## ZnPuF₆·3H₂O (P1̄)
r2SCAN+U results
abs(m_spin) on Pu (SOC): 3.41 μ_B
net spin magnetic moment including spin–orbit interaction: 3.85 μB per formula unit